| Compound | Space group | System | Method | Result |
|---|---|---|---|---|
| anti-CdI2-type Ti2O | P-3m1, #164 | - | DFT-r2SCAN | in-plane ρ_0 × λ (⊥ c) 20.99 10⁻¹⁶ Ω m²; ρ_0λ along c 11.17 10⁻¹⁶ Ω m² |
| cubic Cu | Fm-3m, #225 | +1% uniaxial strain parallel to [111] | DFT-r2SCAN | in-plane ρ_0 × λ (⊥ c) 6.588 10⁻¹⁶ Ω m²; ρ_0λ along c 6.631 10⁻¹⁶ Ω m²; strain energy 0.620 meV/atom; uniaxial stress σ (positive in tension) 1.925 GPa |
| cubic Pd | Fm-3m, #225 | (001) biaxial strain, ε = +2.25% | DFT-PBEsol | in-plane ρ_0 × λ (⊥ c) 4.067 10⁻¹⁶ Ω m²; ρ_0λ along c 4.107 10⁻¹⁶ Ω m²; strain energy 4.759 meV/atom; ⟨σ_∥⟩ (tension positive) 2.218 GPa |
| δ-TiH2 | Fm-3m, #225 | (001) biaxial strain, ε = -4.5% | DFT-PBE | in-plane ρ_0 × λ (⊥ c) 16.16 10⁻¹⁶ Ω m²; ρ_0λ along c 22.57 10⁻¹⁶ Ω m²; strain energy 4.024 meV/atom; ⟨σ_∥⟩ (tension positive) -5.060 GPa |
| TaWMoC2 | R3m | - | DFT-PBEsol | in-plane ρ_0 × λ (⊥ c) 10.21 10⁻¹⁶ Ω m²; ρ_0λ along c 13.08 10⁻¹⁶ Ω m²; Poisson's ratio (Voigt–Reuss–Hill average) 0.302; polycrystalline P-wave velocity 6.083 km s⁻¹; isotropic aggregate V_S 3.240 km s⁻¹; Debye temperature from elastic constants 473.1 K |
| hcp Li | P63/mmc, #194 | -1.5% uniaxial strain parallel to [0001] | DFT-PBE | in-plane ρ_0 × λ (⊥ c) 9.556 10⁻¹⁶ Ω m²; ρ_0λ along c 9.523 10⁻¹⁶ Ω m² |
| LaCu2 | P6/mmm | at 2.5 GPa | DFT (LDA) | in-plane ρ_0 × λ (⊥ c) 9.122 10⁻¹⁶ Ω m²; ρ_0λ along c 14.85 10⁻¹⁶ Ω m² |
| TaNbC2 | P-3m1 | - | DFT-PBE | in-plane ρ_0 × λ (⊥ c) 13.50 10⁻¹⁶ Ω m²; ρ_0λ along c 8.633 10⁻¹⁶ Ω m² |